{"formula": "Sn2TaNbO7", "sg": "Cm", "xc": "DFT (r2SCAN)", "mean bond length at the Nb site for 4-fold coordination [angstrom]": 1.892, "mean bond length at the Ta site for 4-fold coordination [angstrom]": 1.900}